First-principles data

PtS (P42/mmc), interstitial H, in the growth that favours it most by r²SCAN with HSE06 band edges → ΔHf (EF = E_VBM + Eg/2) 0.57 eV
CuYBaTe3 (Cmcm), Y-on-Ba antisite defect (YBa), at the allowed chemical potentials that minimize its formation energy by r²SCAN+rVV10 with HSE06 band edges → ΔHf (EF = E_VBM + Eg/2) 0.94 eV
rhombohedral DyOF, Tm dopant on a Dy site (TmDy), at the allowed chemical potentials that minimize its formation energy by r²SCAN with HSE06 band edges (remark: further charges may be stable) → ΔHf (EF = E_VBM + Eg/2) 0.06 eV
TiSiO₄ (F4̄3m), terbium-for-titanium substitution, at the allowed chemical potentials that minimize its formation energy by r²SCAN with HSE06 band edges (remark: further charges may be stable) → ΔHf (EF = E_VBM + Eg/2) 1.71 eV
K2NiF4-type Ca2SiO4 (I4/mmm), N on O's site, site 4c at 0 0.5 0, in the growth that favours it most by r²SCAN with HSE06 band edges → ΔHf (EF = E_VBM + Eg/2) 1.18 eV
Al4C2SeS (I-4), interstitial H (H_i), at the allowed chemical potentials that minimize its formation energy by r²SCAN with HSE06 band edges → ΔHf (EF = E_VBM + Eg/2) 0.89 eV
GaP, P-on-Ga antisite defect (PGa), at the allowed chemical potentials that minimize its formation energy by r²SCAN with HSE06 band edges → ΔHf (EF = E_VBM + Eg/2) 1.95 eV
Mg2Si2AsP3 (C2), Al dopant on a Mg site (AlMg), at the allowed chemical potentials that minimize its formation energy by r²SCAN with HSE06 band edges → ΔHf (EF = E_VBM + Eg/2) 0.23 eV
Mo4ThRb4O16 (C2/c), Y dopant on a Th site (YTh), at the allowed chemical potentials that minimize its formation energy by r²SCAN with HSE06 band edges → ΔHf (EF = E_VBM + Eg/2) 0.52 eV
tetragonal SrTiO3 (I4/mcm), Li on Sr's site, in the growth that favours it most by r²SCAN with HSE06 band edges (remark: By its imaginary polar vibration the perfect crystal would distort at 0 K, and these numbers are for the undistorted form) → ΔHf (EF = E_VBM + Eg/2) 1.09 eV
ZnCd2Se2S (Cmc21), N dopant on a S site (NS), at the allowed chemical potentials that minimize its formation energy by r²SCAN+rVV10 with HSE06 band edges (remark: further charges may be stable) → ΔHf (EF = E_VBM + Eg/2) 2.20 eV
russellite WBi2O6, Bi self-interstitial (Bi_i), at the allowed chemical potentials that minimize its formation energy by r²SCAN with HSE06 band edges (remark: further charges may be stable) → ΔHf (EF = E_VBM + Eg/2) 2.45 eV